Simulation summary

W₂HfS₅Te (P3m1, trigonal)
functional: rVV10
density of states within about 0.2 eV of the Fermi level: 0.179 states/eV per atom

Ag₅Cu₃(11-20) surface (R3m, rhombohedral), slab thickness = 4.2 Å
functional: r2SCAN meta-GGA
density of states within about 0.2 eV of the Fermi level: 0.297 states/eV per atom